Computed values

compound, space group, case, functional, work function [eV]
Eu3Pd4As4, Pmmm, "(010) surface, ending in Eu2PdAs2 over EuPd3As2", DFT (r2SCAN), 3.56